Simulation summary

r2SCAN+U run on RhMnLa2O6 (space group #12) finished: E(VB) − E(VB−1) in the spin channel of the valence-band maximum = 0.23 eV
r2SCAN run on ScFeBa2AsO3 (space group #129) finished: E(VB) − E(VB−1) in the spin channel of the valence-band maximum = 0.36 eV
r2SCAN+rVV10 run on NaPuCl6 (space group Fm-3m) finished: E(VB) − E(VB−1) in the spin channel of the valence-band maximum = 0.00 eV
r2SCAN run on KCuH2Se2O6Cl (space group #13) finished: E(VB) − E(VB−1) in the spin channel of the valence-band maximum = 0.41 eV
r2SCAN+rVV10 run on MnBi2Se4 (space group #12) finished: E(VB) − E(VB−1) in the spin channel of the valence-band maximum = 0.11 eV
r2SCAN+rVV10 run on KGdGeSe4 (space group P21) finished: E(VB) − E(VB−1) in the spin channel of the valence-band maximum = 0.07 eV
r2SCAN run on CrSc2TeO8 (space group #65) finished: E(VB) − E(VB−1) in the spin channel of the valence-band maximum = 0.38 eV
r2SCAN+U+rVV10 run on Fe2SbBr8 (space group #12) finished: E(VB) − E(VB−1) in the spin channel of the valence-band maximum = 0.30 eV
r2SCAN+U+rVV10 run on ScCo2RbCl8 (space group #12) finished: E(VB) − E(VB−1) in the spin channel of the valence-band maximum = 0.00 eV
r2SCAN+rVV10 run on PuCe2Rb3Se6 (space group #12) finished: E(VB) − E(VB−1) in the spin channel of the valence-band maximum = 0.00 eV, energy distance to the opposite-spin VBM = 1.59 eV
r2SCAN+U run on FeNaP2O7 (space group #14) finished: E(VB) − E(VB−1) in the spin channel of the valence-band maximum = 0.01 eV
r2SCAN run on Cu3CaO4 (space group #65) finished: E(VB) − E(VB−1) in the spin channel of the valence-band maximum = 0.34 eV
r2SCAN run on Cu3HoPb2Sr2O8 (space group #123) finished: E(VB) − E(VB−1) in the spin channel of the valence-band maximum = 0.00 eV
r2SCAN run on Gd2W2O9 (space group P21/c) finished: E(VB) − E(VB−1) in the spin channel of the valence-band maximum = 0.00 eV
r2SCAN+U run on AlNiFrF6 (space group #74) finished: E(VB) − E(VB−1) in the spin channel of the valence-band maximum = 0.09 eV
r2SCAN run on W2NpNaO8 (space group #82) finished: E(VB) − E(VB−1) in the spin channel of the valence-band maximum = 0.00 eV